trigonal GeO2 (10-11) deposited on GaF3 (10-14) / r2SCAN+rVV10 with HSE06 band edges / hole barrier from GeO2 into GaF3: 2.53 eV / electron barrier from GaF3 into GeO2: 0.199 eV
F-43m AlP(110) on Fd-3m Ge(110), fit 3 / r2SCAN+rVV10 with dielectric-dependent hybrid r2SCAN band edges (remark: this method missed its lab check) / hole barrier from AlP into Ge: -1.93 eV / electron barrier from Ge into AlP: 0.00 eV
Ba5Ta4O15 (0001) deposited on ScAl3C3 (0001) / r2SCAN+rVV10 with HSE06 band edges / hole barrier from Ba5Ta4O15 into ScAl3C3: -4.01 eV / electron barrier from ScAl3C3 into Ba5Ta4O15: -0.39 eV
Mg2Sn (111) deposited on WSe2 (0001) / r2SCAN+rVV10 with HSE06 band edges / hole barrier from Mg2Sn into WSe2: 1.21 eV / electron barrier from WSe2 into Mg2Sn: -0.168 eV